DFT results

PET-OMat-S (machine-learned potential) gives inverse Heusler GaFeTi2 [F-43m] (-1.2% strain applied along the [111] axis) an energy relative to the unstrained structure of 1.224 meV/atom and a longitudinal stress in uniaxial tension (+) or compression (−) of -2.278 GPa.
PBEsol predicts that In4HgSb4Se [R3m] (-0.8% strain applied along the [11-20] axis) has an energy relative to the unstrained structure of 0.288 meV/atom and a longitudinal stress in uniaxial tension (+) or compression (−) of -0.374 GPa.
PET-MAD-S 1.6 (machine-learned potential) gives CSi4 [Imm2] ((001) biaxial strain, ε = +1.5%) an energy relative to the unstrained structure of 4.372 meV/atom and a half-trace of the in-plane stress tensor (compression negative) of 2.938 GPa.
optB86b-vdW predicts that Al3AsSb2 [I-4m2] (-2.4% biaxial strain in the (001) plane) has an energy relative to the unstrained structure of 8.958 meV/atom and a half-trace of the in-plane stress tensor (compression negative) of -2.229 GPa.
PET-MAD-S 1.6 (machine-learned potential) predicts that SrLa2Cu3Ag3 [P-62m] (-0.8% uniaxial strain along [11-20]) has an energy relative to the unstrained structure of 0.252 meV/atom and a longitudinal stress in uniaxial tension (+) or compression (−) of -0.405 GPa.
PBEsol gives Cd3Mg2SSe4 [R3m] (ε_biax = +1.5% in the (0001) plane, all other strains zero) an energy relative to the unstrained structure of 4.305 meV/atom and a half-trace of the in-plane stress tensor (compression negative) of 1.678 GPa.
SevenNet-l3i5 (machine-learned potential) predicts that alpha-Bi2O3 [P21/c] ((001) biaxial strain, ε = +3%) has an energy relative to the unstrained structure of 7.296 meV/atom and a half-trace of the in-plane stress tensor (compression negative) of 2.054 GPa.
PBEsol+D3 predicts that GaB2N2P [I-4m2] ((001) biaxial strain, ε = +2.4%) has an energy relative to the unstrained structure of 12.53 meV/atom and a half-trace of the in-plane stress tensor (compression negative) of 8.862 GPa.
r²SCAN predicts that MgSrSe2 [R-3m] ((0001) biaxial strain, ε = +0.5%) has an energy relative to the unstrained structure of 0.363 meV/atom and a half-trace of the in-plane stress tensor (compression negative) of 0.513 GPa.
PET-OMat-S (machine-learned potential) gives Al5In2P5Sb2 [R3m] (-1.5% strain applied along the [11-20] axis) an energy relative to the unstrained structure of 1.606 meV/atom and a longitudinal stress in uniaxial tension (+) or compression (−) of -1.356 GPa.
PBEsol gives BaCF [C2/m] ((001) biaxial strain, ε = +1.2%) an energy relative to the unstrained structure of 1.478 meV/atom and a half-trace of the in-plane stress tensor (compression negative) of 0.932 GPa.
r2SCAN+D3(BJ) gives InScTe3 [Cmc21] (-4.5% strain applied along the [100] axis) an energy relative to the unstrained structure of 12.65 meV/atom and a longitudinal stress in uniaxial tension (+) or compression (−) of -2.781 GPa.
PET-MAD-S 1.6 (machine-learned potential) predicts that SiO2 [Cc] (+1.5% shear strain between [010] and [001]) has an energy relative to the unstrained structure of 0.337 meV/atom and a shearing stress (τ) of 0.442 GPa.
r2SCAN-L gives GaIn3P2As2 [Amm2] ([100], [010] shear strain component = +3.38%) an energy relative to the unstrained structure of 1.922 meV/atom and a shearing stress (τ) of 0.713 GPa.
PBEsol gives ZnLuPO [R-3m] (-2.4% strain applied along the [0001] axis) an energy relative to the unstrained structure of 5.180 meV/atom and a longitudinal stress in uniaxial tension (+) or compression (−) of -4.372 GPa.
MACE-MPA-0 (machine-learned potential) gives rhombohedral Ni3C (+2% axial strain along [11-20] at fixed cross-section) an energy relative to the unstrained structure of 3.596 meV/atom and a longitudinal stress in uniaxial tension (+) or compression (−) of 5.750 GPa.
PET-OMAD-S (machine-learned potential) gives Pb3Sn3Se4Te2 [C2/m] (+4.5% shear strain between [010] and [001]) an energy relative to the unstrained structure of 1.814 meV/atom and a shearing stress (τ) of 0.451 GPa.
GFN1-xTB (tight binding) predicts that ordered Hf0.2Ti0.8N [I4/mmm] (+2.25% strain applied along the [110] axis) has an energy relative to the unstrained structure of 4.576 meV/atom and a longitudinal stress in uniaxial tension (+) or compression (−) of 6.026 GPa.
r²SCAN gives Al2In3P3As2 [Imm2] (ε_biax = +2% in the (001) plane, all other strains zero) an energy relative to the unstrained structure of 9.438 meV/atom and a half-trace of the in-plane stress tensor (compression negative) of 2.954 GPa.
PET-OMAD-S (machine-learned potential) predicts that half-Heusler PtYSb (-2.25% axial strain along [111] at fixed cross-section) has an energy relative to the unstrained structure of 6.620 meV/atom and a longitudinal stress in uniaxial tension (+) or compression (−) of -4.127 GPa.
PBEsol predicts that InAgMg2Se4 [I-42m] ((100) biaxial strain, ε = +1.5%) has an energy relative to the unstrained structure of 1.422 meV/atom and a half-trace of the in-plane stress tensor (compression negative) of 0.565 GPa.
MACE-MPA-0 (machine-learned potential) gives TiZrSnBaO6 [P4mm] (ε_biax = -2.25% in the (001) plane, all other strains zero) an energy relative to the unstrained structure of 13.74 meV/atom and a half-trace of the in-plane stress tensor (compression negative) of -7.037 GPa.
PBEsol predicts that GaInBa2O5 [Cm] ((001) biaxial strain, ε = +0.5%) has an energy relative to the unstrained structure of 0.309 meV/atom and a half-trace of the in-plane stress tensor (compression negative) of 0.757 GPa.
PBEsol gives CsKTi2O12I2 [C2] (+2.4% biaxial strain in the (001) plane) an energy relative to the unstrained structure of 3.449 meV/atom and a half-trace of the in-plane stress tensor (compression negative) of 1.470 GPa.
SevenNet-l3i5 (machine-learned potential) gives NbSr4Sb3O14 [Cm] ((001) biaxial strain, ε = +1%) an energy relative to the unstrained structure of 2.165 meV/atom and a half-trace of the in-plane stress tensor (compression negative) of 2.347 GPa.
PET-OMat-S+D3(BJ) (machine-learned potential) predicts that orthorhombic SiS2 [Ibam] (-1.5% uniaxial strain along [100], other dimensions held) has an energy relative to the unstrained structure of 0.506 meV/atom and a longitudinal stress in uniaxial tension (+) or compression (−) of -0.397 GPa.
LDA gives ordered Mg0.2Zn0.8Se [I-4m2] ((001) biaxial strain, ε = -4.5%) an energy relative to the unstrained structure of 20.55 meV/atom and a half-trace of the in-plane stress tensor (compression negative) of -3.461 GPa.
r²SCAN predicts that Zn6CdS7 [R3m] ([11-20], [0001] shear strain component = +3.6%) has an energy relative to the unstrained structure of 2.174 meV/atom and a shearing stress (τ) of 0.951 GPa.
PET-OMAD-S+D3(BJ) (machine-learned potential) gives ZrHfMg2N4 [P2/m] (ε_biax = +2% in the (001) plane, all other strains zero) an energy relative to the unstrained structure of 12.68 meV/atom and a half-trace of the in-plane stress tensor (compression negative) of 9.016 GPa.
PBEsol gives lithium niobate-type TiMgO3 (+2% strain applied along the [11-20] axis) an energy relative to the unstrained structure of 3.063 meV/atom and a longitudinal stress in uniaxial tension (+) or compression (−) of 4.879 GPa.
SevenNet-l3i5 (machine-learned potential) gives In5Co4Fe [P4/mmm] (+1.6% strain applied along the [110] axis) an energy relative to the unstrained structure of 0.941 meV/atom and a longitudinal stress in uniaxial tension (+) or compression (−) of 1.286 GPa.
PET-OMAD-S (machine-learned potential) predicts that HgCdZn2S3Se [Pm] ((001) biaxial strain, ε = +1.2%) has an energy relative to the unstrained structure of 1.976 meV/atom and a half-trace of the in-plane stress tensor (compression negative) of 1.154 GPa.